Simulation summary

| Crystal | Space group | Case | Theory | Remark | Result |
|---|---|---|---|---|---|
| cobalt gallium germanide Co2GaGe | Fm-3m | at the lattice parameters of Co2AlGe | LDA | - | magnetic moment per atom 0.3 Bohr magnetons per atom |
| intermetallic Zr6RhPt | R-3 | - | r²SCAN | - | calculated energy band gap 0.0 eV |
| SrBi15Ti12O48 | P1 | - | r²SCAN | - | E_hull 8 meV per atom; cohesive energy per atom 5.34 eV atom⁻¹; calculated density 7.75 g/cc; ΔHf (incl. SOC) -2.236 eV atom⁻¹ |
| intermetallic Rh2Cu3 | R-3m | (0001)-plane biaxial strain: +1% | GGA-PBEsol | - | frequency of the lowest Γ-point optical mode (negative values denote imaginary frequencies) 73.73 cm⁻¹ |
| ZnAl2GeN4 | I-42m | - | r²SCAN | - | dE_g/dT due to thermal expansion at 300 K -0.08 meV/K; lattice expansion contribution to the zero-point renormalization of the band gap -56 meV; implicit (lattice dilation) shift of Eg at 300 K from its static-lattice value -65 meV |
| Immm Nb3B4(001) on R-3c Cr2O3(01-12) | - | - | r2SCAN+rVV10 with HSE06 band edges | this method failed a lab check: a barrier's change between two metals on one substrate | Schottky barrier Φn 1.58 eV; Schottky barrier Φp 2.97 eV |
| Ni2CoO2(BO3) | Pbam | - | HSE | - | calculated energy band gap 3.1 eV |
| intermetallic Na2AgBi | Cmcm | - | HSE | - | calculated smallest direct gap 1.02 eV; calculated band gap including spin-orbit coupling 0.61 eV; calculated minimum direct band gap with spin-orbit coupling 0.66 eV |
| magnesium manganese telluride MgMnTe2 | P-4m2 | 300 K | r2SCAN+rVV10 | - | κL along a in a single 100 nm grain 4.2 W/m-K; phonon thermal conductivity in the b direction inside one 100 nm grain 4.2 W/m-K; c-axis lattice thermal conductivity of a single 100 nm grain 3.9 W/m-K |
| intermetallic RuIn3 | P4_2/mnm | (001) surface, half a plane of In termination above In, from the bulk band edges | r²SCAN | - | surface EA 3.7 eV |
| α-phosphorus(V) nitride | C2/c | substitutional silicon impurity at the nitrogen site, 8f (0.14, 0.36, 0.9) | HSE | - | (0/1-) level relative to the valence band maximum 1.65 eV; (0/1-) level's depth below the conduction band minimum 3.41 eV |
| strontium iron palladium phosphide SrFePdP | P4/nmm | - | r²SCAN | - | magnetic transition temperature from mean-field theory (MFT) 487 K; Weiss constant θ -1270 K; magnon energy bandwidth 365 meV; maximum spin-wave velocity 110 km s⁻¹ |